DFT results

## In1 W1 Zr2 (P4/mmm)
DFT-r2SCAN results
ΔHf: -0.18 eV/atom

## Cd1 Sb3 Zn2 (Pbca)
DFT-r2SCAN results
mean atomic volume: 26.0 Å^3/atom

## α-Na2S2, temp. 300 K
DFT-r2SCAN results
lattice contribution to the thermal conductivity: 1.9 W/(m·K)
isotopically pure κph: 1.9 W/(m·K)
κL at 100 nm grain size: 1.6 W/(m·K)
lattice thermal diffusivity (D_lat): 1.1 mm²/s
volumetric heat capacity at constant volume: 1.73 MJ/(m³ K)
anharmonic phonon line width in % of frequency (heat-capacity-weighted average): 6.1

## Pu2Ni2Sn (P4/mbm)
r²SCAN+rVV10 results
density: 12.36 g/cm^3
signed distance to the hull of all other phases (positive above): 37 meV atom⁻¹
cohesion energy: 4.53 eV/atom
total density of states (TDOS) at EF: 1.34 per eV per atom

## (001)-oriented Hg1 S4 Y2 surface (I-4m2)
r²SCAN+rVV10 results
surface energy per unit area: 0.75 J m⁻²

## C10H6Te2 (P-1)
r²SCAN+rVV10 results
nearest-neighbour bond length d(C–H): 1.08 Å
C–C nearest-neighbor distance: 1.35 Å
nearest-neighbour bond length d(C–Te): 2.08 Å

## Cu1 Rb1 Te3 Zr1 (P21/m)
r²SCAN+rVV10 results
electronic density of states N(EF) with SO coupling: 0.03 per eV per atom

## Y2HfTaN4 (P2/m)
DFT-r2SCAN results
average Bader volume of Y: 12.7 Å³
average Bader volume of Hf: 11.0 Å³
average Bader volume of Ta: 11.7 Å³
average Bader volume of N: 13.0 Å³

## RbHgCO3F (P-6m2)
DFT-r2SCAN results
mean atomic volume: 15.4 Å^3/atom

## Cr1 O6 Sb1 Zr1 (P42nm)
DFT-HSE06 results
calculated energy band gap: 4.26 eV

## O1 Rb6 Se2 (P-3m1)
DFT-r2SCAN results
calculated minimum vertical band gap: 1.941 eV

## orthorhombic FeS2, +1.5% (001) biaxial strain, out-of-plane dimension fixed
HSEsol results
calculated minimum vertical band gap: 2.949 eV

## Ag1 La3 Ru1 (P-1)
DFT-r2SCAN results
La 5d PDOS at EF (states/eV/La atom): 0.86
La 4f PDOS at EF (states/eV/La atom): 0.072
Ru 4d PDOS at EF (states/eV/Ru atom): 0.24
Ag 4d PDOS at EF (states/eV/Ag atom): 0.045

## Ta2NbN3 (P-6), +1.5% biaxial strain in the (0001) plane
DFT-r2SCAN results
lattice parameter along the a axis: 5.293 Å
c-axis lattice parameter: 2.894 Å
density: 11.75 g/cm^3
mean nearest-neighbour distance: 2.099 Å
minimum first-shell distance around N: 2.055 Å
d_max from N to its first coordination shell: 2.199 Å

## F1 O5 Se1 Sr1 V1 (Pbca), Mo-for-vanadium substitution (Mo_V)
r²SCAN with HSE06 band edges results
ZPL energy for hole capture by the 0 charge state: 2.89 eV
reorganization energy for hole capture by the q = 0 defect: 1.14 eV
average phonon energy for hole capture in charge state 0: 67 meV
lower bound on the electron–phonon coupling strength (Huang–Rhys S) for hole capture at defect charge 0: 16.9
classical NMP hole-capture barrier (initial charge state 0): 0.67 eV
PL band maximum ħω_max for radiative capture of a VBM hole in charge state 0: 1.75 eV

## O9 Sr1 V4 (P4/n)
r²SCAN+U shifted to the HSE06 gap results
long-wavelength index of refraction: 1.94
electronic contribution to the dielectric constant: 3.76
refractive index at a wavelength of 589 nm: 1.98
optical anisotropy Δn in the long-wavelength limit: 0.250
birefringence Δn at 589 nm: 0.261
reciprocal dispersive power: 33

## monoclinic ZrO2 (P21/c), pair made of a Mg-for-Zr substitution and a Ge-for-Zr substitution (Mg_Zr–Ge_Zr)
DFT-HSE06 results
remark: the host may rearrange around Ge_Zr–Mg_Zr(0); shallow levels aren't counted
highest stable charge state: 0 e

## ordered Ba0.5Ca0.5Sb2 (Pm)
r²SCAN+rVV10 results
Ba 5d PDOS at EF (states/eV/Ba atom): 0.045
Ca 3d PDOS at EF (states/eV/Ca atom): 0.037
Sb 5s PDOS at EF (states/eV/Sb atom): 0.006
Sb 5p PDOS at EF (states/eV/Sb atom): 0.049

## B1 Be2 F2 Na1 O3 (C2)
DFT-r2SCAN results
hull distance: 6 meV atom⁻¹
cohesion energy: 5.78 eV/atom
density: 2.43 g/cm^3

## Be1 Cd1 P4 Si2 (I-4)
DFT-r2SCAN results
mean atomic volume: 18.9 Å^3/atom

## Th2N2Te(101)/SnO2(110) interface
r²SCAN+rVV10 results
ideal work of separation: 1.33 J m⁻²
closest atomic contact across the interface: 2.05 Å
dipole potential step across the interface: -2.46 eV

## sodalite-type Cd4Al6O12S
DFT-r2SCAN results
density: 4.01 g/cm^3
signed distance to the hull of all other phases (positive above): -7 meV atom⁻¹
cohesion energy: 5.30 eV/atom

## Cu1 Ge1 Ho1 (P63/mmc), conduction-band electrons
r²SCAN + SOC results
remark: The undoped crystal's own electrons and holes change the coefficient by 10 μV/K or more up to 10²¹ per cm³ at 300 K, up to 10²¹ at 600 K and up to 10²¹ at 900 K, and the second set's often at heavier doping and lower temperature too. Those values hang on the overlap, and on giving electrons and holes the same relaxation time. r2SCAN can close a real gap. In the DFT code and without spin-orbit coupling, HSE06 gives these bands no gap
(S²σ/τ)_max at T = 300 K: 4.1 ×10¹⁰ W/(m K² s)
(S²σ/τ)_max at T = 600 K: 16 ×10¹⁰ W/(m K² s)
(S²σ/τ)_max at T = 900 K: 29 ×10¹⁰ W/(m K² s)

## Li2PbMg3O6 (C2/m)
DFT-r2SCAN results
nearest-neighbour bond length d(Mg–O): 2.09 Å
nearest-neighbour bond length d(Pb–O): 2.16 Å
nearest-neighbour bond length d(Li–O): 2.19 Å

## P2 Se3 (C2/c), spin-paired calculation
r²SCAN+rVV10 results
calculated energy band gap: 1.28 eV

## C6H11NO2 (Pna21), at 8 GPa
rVV10 results
electron effective mass m*: 1.88 mₑ

## As1 Ca3 N1 (Pnma), temp. 300 K
DFT-r2SCAN results
a-axis lattice thermal conductivity: 2.5 W/(m·K)
b-axis lattice thermal conductivity: 2.3 W/(m·K)
κL,c: 2.4 W/(m·K)

## Cr(100) on a trigonal Si3N4(10-10) substrate
r²SCAN+rVV10 with HSE06 band edges results
remark: this method failed a lab check: a barrier's change between two metals on one substrate
n-type Schottky barrier: 3.50 eV
p-type Schottky barrier: 2.64 eV

## As1 Ru1 Te1 (P21/c)
r²SCAN + SOC results
remark: The undoped crystal's own electrons and holes change the coefficient by 10 μV/K or more up to 10¹⁹ per cm³ at 900 K, and the second set's often at heavier doping and lower temperature too. Those values hang on the gap, and on giving electrons and holes the same relaxation time. r2SCAN usually makes a gap too narrow. HSE06 gives these bands a gap of 1.60 eV
undoped thermopower at 600 K with ∇T along the direction of best electrical conduction: -325 μV K⁻¹
undoped thermopower at 900 K with ∇T along the direction of best electrical conduction: -272 μV K⁻¹
undoped Seebeck coefficient along the second-best conducting direction at 600 K: -296 μV K⁻¹
undoped Seebeck coefficient along the second-best conducting direction at 900 K: -247 μV K⁻¹
S (undoped, third-best conducting axis, 600 K): -153 μV K⁻¹
S (undoped, third-best conducting axis, 900 K): -207 μV K⁻¹

## Au5 Mg3 (Cmmm)
DFT-r2SCAN results
single-crystal elastic constant C44: 22.8 GPa
single-crystal elastic constant C55: 33.2 GPa
single-crystal elastic constant C66: 59.6 GPa

## Ni5 Sb1 Zn2 (I4/mmm)
DFT-r2SCAN results
(ρλ)_max (worst transport axis): 11.8 ×10⁻¹⁶ Ω m²

## Hg1 I6 Mg1 Tl2 (R3)
r²SCAN+rVV10 results
Vzz at the Mg nucleus: 1.06 ×10²¹ V/m²
η of the EFG at Mg: 0.00
magnitude of e²qQ/h at the Mg site: 5.08 MHz
maximum magnesium nuclear quadrupole resonance (NQR) frequency: 1.52 MHz